First-principles data

vdW-DF3-opt2 gives GeTeH2 [Cm] a cell volume V (8 atoms) of 196.4 Å³ and a volume per atom of 24.56 Å³. r²SCAN+U predicts that Ni2Fe5OsO12 [R32, #155] has a cell volume V (hexagonal axes, 120 atoms) of 1229 Å³. r2SCAN meta-GGA gives HfCu12 [I4/mmm] a cell volume V (26 atoms) of 322.9 Å³. HSE06+D3 predicts that TiSi35C36 [P3m1, #156] has a cell volume V (Z = 1) of 729.4 Å³. rev-vdW-DF2 gives Sn5Ge3O8 [P4mm, #99] a cell volume V of 264.9 Å³ and a number of formula units Z of 1. PET-OMat-S+D3(BJ) (machine-learned potential) gives Mo2S3Te [P2/m, #10] a cell volume V (12 atoms) of 228.6 Å³. r2SCAN meta-GGA predicts that hcp ruthenium [P63/mmc, #194] has a cell volume V of 26.98 Å³, a number of atoms in the cell of 2 and a volume per atom of 13.49 Å³. DFT (PBEsol) predicts that Ra2AcBiO6 [Fm-3m, #225] has a cell volume V (40 atoms) of 724.4 Å³ and a volume per atom of 18.11 Å³.